DFT results

NH4MnPO4·H2O (Pmn21)
functional: r2SCAN + SOC
magnetic anisotropy constant: 0.027 MJ/m³
magnetic anisotropy energy: 0.021 meV per magnetic atom

Sr2LiCuP2 (No. 25)
functional: HSE06 hybrid DFT
calculated band gap: 0.6 eV

C20H30Li2N2O12 (No. 2)
functional: r2SCAN+rVV10 shifted to the HSE06 gap
onset of direct absorption at 1 per μm: 3.14 eV
calculated onset above band gap: 0.00 eV
onset of direct absorption at 10 per μm: 3.15 eV
direct absorption at 589 nm: 0.00 per μm
efficiency of an ideal solar cell 0.5 μm thick by direct absorption: 1.2 %

MnPtGe (P-6m2), (11-20) surface, 10.6 Å film
functional: DFT-LDA
net magnetic moment: 1.2 μB per atom

RhPd4Pt5 (No. 123)
functional: r2SCAN meta-GGA
interband ε2 (0.5 eV): 138
interband ε2 (0.75 eV): 77
interband ε2 (1 eV): 52
interband ε2 (1.25 eV): 39
interband ε2 (1.5 eV): 31
interband ε2 (2 eV): 21

Cu2CdGeTe2Se2 (C2), Cu vacancy
functional: HSE06 hybrid DFT
transition level above valence band (0/-1): 0.04 eV
transition level below conduction band (0/-1): 0.75 eV

TiSn(PO4)2 (P21/m)
functional: r2SCAN+rVV10
hole mass (along b): 2.7 m_e
hole mass (at 2° from a): 3.2 m_e
hole mass (at 2° from the normal to the ab plane): 22 m_e

VReP2 (No. 164)
functional: r2SCAN meta-GGA
remark: without LO-TO splitting
highest zone-center phonon frequency: 451 cm⁻¹

Y3AgSiS7 (No. 173), evaluated at temperature T = 600 K
functional: r2SCAN meta-GGA
frequency below which heat is carried in 100 nm grains (50%): 51 cm-1
frequency below which heat is carried in 100 nm grains (90%): 115 cm-1

tetragonal W2B(101) grown on orthorhombic Si2N2O(100)
functional: r2SCAN+rVV10
shortest distance across: 2.01 Å

Ba4PbBr10 (No. 87)
functional: GLLB-SC
mean electron effective mass: 1.61 electron masses

NiSi2 on Ge(110)
functional: r2SCAN meta-GGA
interface energy: 0.71 J/m²

Sc2Pd2Pb (P4/mbm), +1.5% biaxial strain in the (110) plane
functional: r2SCAN meta-GGA
strain normal to the (110) plane: -1.481 %

Rb3Ti2Br9 (No. 36)
functional: r2SCAN+U+rVV10 and PBEsol+U
remark: has imaginary modes
electronic permittivity: 3.59
ionic permittivity: 4.53
refractive index: 1.89
birefringence: 0.060
reflectance below the gap: 0.095
electronic polarisability: 48.9 Å³ per formula unit

Ru2PdGa3 (No. 65)
functional: r2SCAN meta-GGA
reflectance (450 nm): 48 %
reflectance (550 nm): 49 %
reflectance (633 nm): 50 %
reflectance (650 nm): 50 %

CaPt3S4 (No. 223)
functional: r2SCAN+rVV10
density: 8.68 g/cm³
energy above competing phases: 59 meV/atom
cohesive energy: 5.06 eV/atom
states at Fermi level: 0.03 per eV per atom

tetragonal lead titanium oxide (No. 99)
functional: r2SCAN+U
density: 7.60 g/cm³
energy above competing phases: -21 meV/atom
observed: density = 7.9 g/cm³ (single crystal)

Zr4Ir4SiGe3 (No. 6)
functional: r2SCAN+rVV10
volume: 16 Å³ per atom

Pd5CuAs (P4/mmm)
functional: r2SCAN meta-GGA
volume: 15 Å³ per atom

amorphous Zr2Al2O7, O vacancy
functional: HSE06 hybrid DFT
remark: this method missed its lab check; a learned potential made the glass; only 2 of 6 sites gave a value
standard deviation over sites of the vertical level above valence band (charge +2 to +1): 0.23 eV

Ca2Cu3Ga (P63/mmc)
functional: r2SCAN meta-GGA
field gradient Vzz (Ca): 0.38 ×10²¹ V/m²
field gradient's asymmetry (Ca): 0.00
quadrupole coupling size (Ca): 0.378 MHz
highest NQR line (Ca): 0.081 MHz
field gradient Vzz (Cu): 2.80 ×10²¹ V/m²
field gradient's asymmetry (Cu): 0.94

K2PtSb2 (No. 63)
functional: HSE06 hybrid DFT
lowest optical phonon at the zone centre (negative if imaginary): 12.23 cm⁻¹

K2LiAlH6 (No. 166)
functional: r2SCAN meta-GGA
highest polar longitudinal frequency: 1449 cm-1

Y6PtTe2 (No. 189)
functional: r2SCAN+rVV10
net magnetic moment: 0.2 μB per atom

SrCo2Ga2 (No. 70)
functional: r2SCAN meta-GGA
states at the Fermi level: 0.24 per eV per atom

TlPuWO6 (No. 74)
functional: r2SCAN+U
field gradient Vzz (Tl): -9.78 ×10²¹ V/m²
field gradient's asymmetry (Tl): 0.28
field gradient Vzz (W): 6.96 ×10²¹ V/m²
field gradient's asymmetry (W): 0.33

CaSn2Sb (No. 123)
functional: DFT (PBEsol)
formation energy: -0.5 eV per atom

Ca2Rh12Ge7 (No. 174)
functional: r2SCAN meta-GGA
resistivity times mean free path along worst axis: 39.8 ×10⁻¹⁶ Ω m²

LiBH3 (C2/m)
functional: r2SCAN meta-GGA
electron density of states mass: 1.9 m_e
effective density of conduction states at 300 K: 6.4e+19 per cm³
distance to the next conduction band: 1.20 eV
hole mass: 1.2 m_e
hole density of states mass: 1.9 m_e
effective density of valence states at 300 K: 6.7e+19 per cm³

BaPtAl (No. 129)
functional: r2SCAN+rVV10
wavelength (dip in reflectance): 410 nm
reflectance (dip in reflectance): 41 %

Ni3Bi2Te2 (No. 12)
functional: r2SCAN+rVV10
resistivity times mean free path along worst axis: 21.5 ×10⁻¹⁶ Ω m²

MgHg2ZnTe4 (No. 121)
functional: r2SCAN+rVV10
bulk modulus: 44 GPa